Simulation summary

| Crystal | Method | Remark | Result |
|---|---|---|---|
| ZrN(100) [Fm-3m]/WC(10-10) [P-6m2] | r²SCAN+rVV10 | - | ideal work of separation 3.22 J/m^2; shortest nearest-neighbor distance across the interface 2.23 Å; work function of the film minus that of the substrate -3.30 eV |
| Fm-3m Pt(100) on P-3m1 Nd2O2S(01-11) | r²SCAN+rVV10 | this method failed a lab check: work of separation | ideal work of separation 1.77 J/m^2 |
| Pnma SrHfO3(010) on Fm-3m MgO(100) | r²SCAN+rVV10 | - | ideal work of separation 2.14 J/m^2; shortest nearest-neighbor distance across the interface 2.10 Å; interface dipole potential step ΔV 0.22 eV |
| CuPd(110) on top of ZrN(001) | r²SCAN+rVV10 | - | ideal work of separation 2.94 J/m^2; work of adhesion (limited to the metal's work of cohesion) 2.94 J/m^2; wetting angle θ 59 °; interlayer distance at the interface 2.37 Å |
| P-3m1 PtTe2(0001) on P63/m AcBr3(10-10) | r²SCAN+rVV10 | this method failed a lab check: work of separation | ideal work of separation 0.14 J/m^2 |
| Ti2InN(0001) [P63/mmc]/Ba2MgWO6(110) [Fm-3m] | r²SCAN+rVV10 | this method failed a lab check: work of separation | ideal work of separation 2.28 J/m^2 |
| RbCl(100) [Fm-3m]/Mg3NF3(100) [Pm-3m] | r²SCAN+rVV10 | - | ideal work of separation 0.318 J/m^2; shortest nearest-neighbor distance across the interface 2.75 Å; interface dipole potential step ΔV -0.234 eV |
| Ba2PdF6(100) [Cmce]/MgSe(100) [Fm-3m] | r²SCAN+rVV10 | - | ideal work of separation 1.10 J/m^2; shortest nearest-neighbor distance across the interface 1.92 Å; interface dipole potential step ΔV -1.29 eV |
| YSi2(11-20) [P6/mmm]/ZnAl2S4(111) [Fd-3m] | r²SCAN+rVV10 | this method failed a lab check: work of separation | ideal work of separation 1.21 J/m^2 |
| MoO2(001) [P42/mnm]/TiC(100) [Fm-3m] | r²SCAN+rVV10 | - | ideal work of separation 1.67 J/m^2; shortest nearest-neighbor distance across the interface 1.97 Å; work function of the film minus that of the substrate -0.201 eV |
| XeF3(10-1) [P21/c]/Sb2TeSe2(0001) [R3m] | r²SCAN+rVV10 | - | ideal work of separation 0.19 J/m^2; shortest nearest-neighbor distance across the interface 3.04 Å |
| TaS2(0001) [P63/mmc]/HfSi(001) [Pnma] | r²SCAN+rVV10 | - | ideal work of separation 1.49 J/m^2; shortest nearest-neighbor distance across the interface 2.46 Å; work function of the film minus that of the substrate 2.32 eV |